Q: What does r2SCAN+D4 give for AsF3 (P63)?
A: The cell volume is 136.3 Å³ and the number of formula units Z is 2.

Q: What does r2SCAN+rVV10 give for Be3Bi2P4 (C2/m, No. 12)?
A: The cell volume is 1442 Å³ and the number of atoms in the cell is 72.

Task: estimate the r2SCAN+rVV10 result for RbKNa2I4 (P2/m).
Answer: cell volume 311.2 Å³ and number of formula units Z 1

Q: What does MACE-MPA-0 (machine-learned potential) give for Ca2PdAl3 (R-3m, No. 166)?
A: The cell volume (hexagonal axes, Z = 3) is 366.9 Å³.

Q: What does r2SCAN+rVV10 give for KGaTa3WTe4 (Immm, No. 71)?
A: The cell volume (Z = 4) is 1069 Å³.

Q: What does HSE06 give for Fr2PdH4 (I4/mmm, No. 139)?
A: The cell volume is 371.6 Å³ and the number of formula units Z is 2.

Task: estimate the r2SCAN result for pyrite-type PtP2 (Pa-3).
Answer: cell volume 187.7 Å³ and number of atoms in the cell 12

Q: What does HISS+SOC give for CaBiS3 (C2/m, No. 12)?
A: The cell volume is 545.7 Å³, the number of atoms in the cell is 20 and the volume per atom is 27.29 Å³.